DFT results

With r²SCAN, we obtain for the Ni_Fe^0 defect in FeNi7 (No. 123) (32 atoms per supercell) an average outward movement of the atoms coordinating the defect site of -0.005 Å and a maximum displacement of a host atom from its unrelaxed position of 0.012 Å.
Calculations on a neutral Zn vacancy in BaCaZnIn (F-43m) (32-atom cell) with r²SCAN yield an average outward movement of the atoms coordinating the defect site of 0.036 Å and a maximum displacement of a host atom from its unrelaxed position of 0.087 Å.
With r²SCAN, we obtain for a neutral Se vacancy (site 2 of 2) in CsRbLi2Se2 (P4mm) (48-atom cell) an average outward movement of the atoms coordinating the defect site of 0.052 Å and a maximum displacement of a host atom from its unrelaxed position of 0.094 Å.
With r²SCAN, we obtain for the Zr_Zn^0 defect (site 1 of 4) in HfZr3Zn8 (No. 156) (36 atoms per supercell) an average outward movement of the atoms coordinating the defect site of 0.119 Å and a maximum displacement of a host atom from its unrelaxed position of 0.131 Å.
Calculations on the Se_S^0 defect (site 2 of 2) in Pb4S3Se (No. 65) (32 atoms per supercell) with r²SCAN yield an average outward movement of the atoms coordinating the defect site of 0.052 Å and a maximum displacement of a host atom from its unrelaxed position of 0.052 Å.
With r²SCAN, we obtain for the V_Ag^0 defect in MgY3Ag4 (No. 123) (32 atoms per supercell) (remark: doubtful: the result may have an error that comes from the set-up or the analysis) an average outward movement of the atoms coordinating the defect site of -0.005 Å.
With r²SCAN, we obtain for the Hf_Ni^0 defect (site 3 of 3) in YHf2Ni9 (No. 12) (36 atoms per supercell) an average outward movement of the atoms coordinating the defect site of 0.065 Å and a maximum displacement of a host atom from its unrelaxed position of 0.177 Å.
Calculations on the V_Ba^0 defect in BaCu2InS4 (No. 121) (32 atoms per supercell) with r²SCAN yield an average outward movement of the atoms coordinating the defect site of -0.007 Å and a maximum displacement of a host atom from its unrelaxed position of 0.113 Å.
With r²SCAN, we obtain for the V_Se^0 defect (site 3 of 4) in NaTi5Se8 (No. 12) (28 atoms per supercell) an average outward movement of the atoms coordinating the defect site of 0.094 Å and a maximum displacement of a host atom from its unrelaxed position of 0.627 Å.
With r²SCAN, we obtain for the V_S^0 defect (site 2 of 4) in MgZn5S4Se2 (No. 156) (36 atoms per supercell) an average outward movement of the atoms coordinating the defect site of -0.080 Å and a maximum displacement of a host atom from its unrelaxed position of 0.802 Å.
Calculations on the Ca_Sr^0 defect in SrCaIr2Si2 (No. 99) (24 atoms per supercell) with r²SCAN yield an average outward movement of the atoms coordinating the defect site of -0.007 Å and a maximum displacement of a host atom from its unrelaxed position of 0.039 Å.
With r²SCAN, we obtain for the Nb_V^0 defect in Ta4Nb3V (No. 123) (32 atoms per supercell) an average outward movement of the atoms coordinating the defect site of 0.043 Å and a maximum displacement of a host atom from its unrelaxed position of 0.043 Å.